When Ti4CuLiS8 (space group F-43m) (under uniaxial strain of -1% in the [111] direction) is calculated with DFT (PBE), the volume is 18.2 Å³ per atom.